DFT results

MgB in R-3m, no. 166 was studied in r²SCAN+rVV10, where its ΔE_f equals -0.13 eV/atom. Within MS-PBEl, Ag3Ga2 in R-3 (remark: doubtful: it includes the strain energy of another functional's geometry) is found to have a ΔE_f of 0.01 eV/atom. Within HSE06, Ca2IrPdZn in Imm2, no. 44 (remark: doubtful: it includes the strain energy of another functional's geometry) is found to have a ΔE_f of -0.60 eV/atom. Within r²SCAN+rVV10, HfZr2Bi3 in Cmcm, no. 63 is found to have a ΔE_f of -0.44 eV/atom. KZr3O2N2 in P-3m1, no. 164 was studied in r2SCAN, where its ΔE_f equals -2.30 eV/atom. La3CuO2S3 in Pnma, no. 62 was studied in optB88-vdW, where its ΔE_f equals -2.62 eV/atom. Within r2SCAN, Nb2MoZn6 in Cmmm, no. 65 is found to have a ΔE_f of -0.11 eV/atom. Ir2Nb4N3 in R3m, no. 160 was studied in r2SCAN, where its ΔE_f equals -0.95 eV/atom.